Crystal; Symmetry; Case; Functional; Result; experimental value
NbSi2; P3_112; titanium atom occupying a niobium lattice site, 1 in 9; DFT-r2SCAN; density of states within about 0.4 eV of the Fermi level 0.297 states/eV per atom; -
CGe5Si6; Pm; -; DFT-r2SCAN; density of states within about 0.4 eV of the Fermi level 0.061 states/eV per atom; -
AgBaBiPdSb; Pma2; at 6 GPa; SCAN+rVV10; density of states within about 0.4 eV of the Fermi level 0.352 states/eV per atom; -
CoMnSi; Pnma; -; DFT-HSE06; "density of states within about 0.4 eV of the Fermi level 0.127 states/eV per atom; spin polarisation near the Fermi level 59.68 %; largest spin moment on one atom 3.561 μB"; ordered moment 3 μB (TiNiSi type, for Mn, approximate)
NiSi4Ti2Zr; Pm; neutral nickel-site vacancy, 32-atom cell; DFT-HSE06; density of states within about 0.4 eV of the Fermi level 0.372 states/eV per atom; -
Al6Ga3Hf2Zr; Fmmm; +1.6% biaxial strain in the (001) plane, other dimensions held; DFT-PBEsol; "density of states within about 0.4 eV of the Fermi level 0.315 states/eV per atom; energy relative to the unstrained cell 7.899 meV/atom; mean in-plane stress, positive in tension 4.442 GPa"; -
Al3In2RhY3; P31m; silicon atom occupying an aluminum lattice site, 1 in 9; DFT (LDA); density of states within about 0.4 eV of the Fermi level 0.406 states/eV per atom; -
Al7Cu3Ni4; Amm2; zinc atom occupying a nickel lattice site (site 3 of 4), 12.5% Zn; r2SCAN+rVV10; density of states within about 0.4 eV of the Fermi level 0.271 states/eV per atom; -
PdPtSn; P31m; neutral platinum-on-tin antisite (next to 6 Pd and 3 Pt), 27-atom cell; DFT-HSE06; density of states within about 0.4 eV of the Fermi level 0.313 states/eV per atom; -
AuIn2; P63/mmc; -; DFT (LDA); density of states within about 0.4 eV of the Fermi level 0.370 states/eV per atom; -
AgCu4PdSn2; Pm; -; DFT-HSE06; density of states within about 0.4 eV of the Fermi level 0.250 states/eV per atom; -
InS4Sc6; P2_1/m; neutral scandium-site vacancy (3-fold site), 44-atom cell; DFT-HSE06; density of states within about 0.4 eV of the Fermi level 0.426 states/eV per atom; -
CaZn; P4/mmm; on the lattice of EuZn; PBEsol+SOC; density of states within about 0.4 eV of the Fermi level 0.679 states/eV per atom; -
Pt3Se7TeTi; Cm; +1.6% biaxial strain in the (001) plane, other dimensions held; rev-vdW-DF2; "density of states within about 0.4 eV of the Fermi level 0.306 states/eV per atom; energy relative to the unstrained cell 3.236 meV/atom; mean in-plane stress, positive in tension 1.492 GPa"; -
HfNbTe4; P-3m1; bismuth atom occupying a niobium lattice site, 1 in 4; rVV10; density of states within about 0.4 eV of the Fermi level 0.479 states/eV per atom; -
Al3As2GaN2; Pm; neutral gallium-site vacancy, 32-atom cell; DFT-PBEsol; density of states within about 0.4 eV of the Fermi level 0.206 states/eV per atom; -
AlGa4Ir; I4/mcm; -; DFT-PBEsol; "density of states within about 0.4 eV of the Fermi level 0.372 states/eV per atom; shear modulus (Hill average) 33.37 GPa; Young's modulus (Hill average) 90.95 GPa; elastic constant C11 163.1 GPa; elastic constant C12 59.88 GPa; elastic constant C13 84.43 GPa"; -
Ga3NSb2; Pmm2; -; DFT-r2SCAN; density of states within about 0.4 eV of the Fermi level 0.166 states/eV per atom; -
AlMg2Ru; Cmcm; -; DFT-PBEsol; density of states within about 0.4 eV of the Fermi level 0.524 states/eV per atom; -
MoVS2Se2; P-6m2; neutral Se-on-S antisite, 24-atom cell; DFT-r2SCAN; "density of states within about 0.4 eV of the Fermi level 0.283 states/eV per atom; spin polarisation near the Fermi level -26.26 %; net spin moment of the cell 3.846 μB; largest spin moment on one atom 1.028 μB"; -
PdSb3Zr2; P-4m2; neutral antimony-site vacancy (5-fold site), 24-atom cell; DFT-HSE06; density of states within about 0.4 eV of the Fermi level 0.395 states/eV per atom; -
PbPt3SbZn; P1; -; DFT-PBEsol; "density of states within about 0.4 eV of the Fermi level 0.368 states/eV per atom; energy relative to the Amm2 order -6.246 meV/atom"; -
BaGePt; P2_13; -3% biaxial strain in the (001) plane; DFT-r2SCAN; "density of states within about 0.4 eV of the Fermi level 0.275 states/eV per atom; energy relative to the unstrained cell 13.41 meV/atom; mean in-plane stress, positive in tension -2.657 GPa"; -
Ba3HfO9Sc2; P-3m1; -; LAK; density of states within about 0.4 eV of the Fermi level 0.802 states/eV per atom; -